First-principles data

r²SCAN+rVV10 run on BaHfSe3 (space group R-3c) finished: cell volume (hexagonal axes, Z = 6) = 832.5 Å³
DFT (r2SCAN) run on LaAu4 (space group I4/mmm) finished: cell volume = 217.4 Å³, number of atoms in the cell = 10
PET-OMat-S (machine-learned potential) run on CrNiSn (space group F-43m) (remark: not the ground state) finished: cell volume (Z = 4) = 203.6 Å³
DFT (PBE) run on lead scandium niobate (Pb2ScNbO6) (space group P4/mmm) finished: cell volume = 137.6 Å³, number of atoms in the cell = 10
HSE06+D3(BJ) run on Nb5O2 (space group I4/mmm) finished: cell volume = 185.8 Å³, number of formula units Z = 2, volume per atom = 13.27 Å³
r²SCANh run on alpha-lead fluoride finished: cell volume (Z = 4) = 191.2 Å³
revPBE run on cesium peroxide (CsO) (space group Immm) finished: cell volume (8 atoms) = 240.4 Å³, volume per atom = 30.05 Å³
DFT (r2SCAN) run on Y6RhIr5 (space group Cmmm) finished: cell volume = 478.6 Å³, number of atoms in the cell = 24
HISS run on ZnHg4SSeTe3 (space group Cm) finished: cell volume = 599.5 Å³, number of formula units Z = 2
DFT (PBE) run on TaNbO5 (space group Cm) finished: cell volume (Z = 2) = 256.5 Å³
r²SCAN+rVV10 run on Al4CrO5(OH)5 (space group Pnma) finished: cell volume (Z = 4) = 596.0 Å³, volume per atom = 7.450 Å³
DFT (r2SCAN) run on SrPdGe (space group I4_1md) finished: cell volume (Z = 4) = 288.6 Å³, volume per atom = 24.05 Å³
r²SCAN+D3(BJ) run on NbIO4F2 (space group P1) finished: cell volume = 117.8 Å³, number of atoms in the cell = 8
rev-vdW-DF2 run on Hf3SSe3Te2 (space group P3m1) finished: cell volume = 234.1 Å³, number of atoms in the cell = 9
DFT (r2SCAN) run on RuTi2NbN4 (space group R3m) finished: cell volume (hexagonal axes) = 240.2 Å³, number of formula units Z = 3
DFT (r2SCAN) run on Tl2PtI4 (space group P4/mmm) finished: cell volume = 290.6 Å³, number of formula units Z = 1
r²SCAN+D3(BJ)-ATM run on YHgGa2Al (space group F222) finished: cell volume (20 atoms) = 393.8 Å³
SevenNet-l3i5+D3(BJ) (machine-learned potential) run on In2Al2As2PSb (space group Cm) finished: cell volume (16 atoms) = 419.8 Å³, volume per atom = 26.24 Å³
DFT (r2SCAN) run on CsCl-type PdIn finished: cell volume = 34.88 Å³, number of formula units Z = 1
PET-OMat-S (machine-learned potential) run on CuZn2Al (space group I-4m2) finished: cell volume (8 atoms) = 113.6 Å³
BEEF-vdW run on Li2GeI4 (space group I4/mmm) finished: cell volume = 531.9 Å³, number of atoms in the cell = 14
DFT (PBEsol) run on GaAl3N3As (space group P3m1) finished: cell volume = 104.6 Å³, number of formula units Z = 1, volume per atom = 13.08 Å³
rMS-RPBEl run on Mg4STe3 (space group R3m) finished: cell volume (hexagonal axes) = 765.1 Å³, number of formula units Z = 3
MACE-MPA-0+D3(BJ) (machine-learned potential) run on Lu2InBiO6 (space group R3) finished: cell volume (hexagonal axes, 30 atoms) = 421.9 Å³